With DFT-r2SCAN, we obtain for Y$_{2}$PdPt [Pmc2$_{1}$, no. 26] a volume of the conventional unit cell of 177.1 Å³ and a number of formula units Z of 2.
With DFT-PBE, we obtain for Mg2TiSiO6 [R3] a volume of the conventional unit cell (hexagonal axes) of 293.8 Å³ and a number of atoms in the cell of 30.